DFT results

Crystal & Symmetry & Method & Result \\
\hline
L12 Ni3Sn & Pm-3m & LDA & unit-cell volume (4 atoms) 48.33 Å³ \\
NaScSeTe & I212121 & PBEsol & unit cell volume 489.0 Å³; number of formula units Z 4 \\
Y2Ir6B & Fm-3m & HSE06 & unit cell volume (36 atoms) 544.4 Å³ \\
YAgPb2 & P4/mmm & r2SCAN & unit cell volume (4 atoms) 101.2 Å³; volume per atom 25.31 Å³ \\
CaAgAs & No. 186 & r2SCAN & unit cell volume (Z = 2) 133.4 Å³ \\
Rb$_2$Na$_2$TiSe$_4$ & No. 21 & PET-MAD-S 1.6 (machine-learned potential) & cell volume V 611.0 Å³; number of formula units Z 2 \\
Ni$_4$Al$_3$Ge & No. 229 & LDA & unit-cell volume 184.0 Å³; number of atoms in the cell 16; volume per atom 11.50 Å³ \\
Ti$_2$Si$_3$Ge & No. 5 & PBE & unit cell volume 175.8 Å³; number of atoms in the cell 12; volume per atom 14.65 Å³ \\